Computed values

KSb in P21/c; hybrid DFT (HSE06); ε_∞: 6.96; optical refractive index: 2.64; optical birefringence: 0.628; normal-incidence reflectance below the band gap: 0.203; electronic polarizability: 11.9 Å³ per formula unit
cubic BaSrCaMoO₆ in F4̄3m; DFT (r2SCAN) (remark: has imaginary modes); ε_∞: 4.37; optical refractive index: 2.09; optical birefringence: 0.000; normal-incidence reflectance below the band gap: 0.124; electronic polarizability: 18.2 Å³ per formula unit; highest polar longitudinal optical phonon frequency: 760 cm⁻¹
tetragonal Sr₂GaNbO₆ in I4/m; r2SCAN+U; ε_∞: 4.39; lowest zone-center optical phonon frequency: 22 cm⁻¹; highest optical phonon frequency for q → 0 including the nonanalytic term: 834 cm⁻¹
trigonal Ca₃Cu₂Zn₂P₄ in P3̄m1; DFT (r2SCAN); ε_∞: 10.6; lattice contribution to the static dielectric constant: 7.42; optical refractive index: 3.25; optical birefringence: 0.256; normal-incidence reflectance below the band gap: 0.281; electronic polarizability: 37.2 Å³ per formula unit